Simulation summary

We ran GFN1-xTB (tight binding) on GePb4SeTe4 in R3m and found that its volume of the unit cell (hexagonal axes, 30 atoms) is 861.8 Å³.
When S7Sb8Te5 in Pm is calculated with PET-MAD-S 1.6+D3(BJ) (machine-learned potential), the volume of the unit cell (20 atoms) is 577.3 Å³.
We ran DFT (PBE) on Sr2AlTaO6 in P4/mmm and found that its volume of the unit cell is 123.2 Å³, its number of formula units Z is 1 and its volume per atom is 12.32 Å³.
When Cr2ISeTe in Pnma is calculated with r2SCAN meta-GGA, the volume of the unit cell is 606.4 Å³ and the number of formula units Z is 4.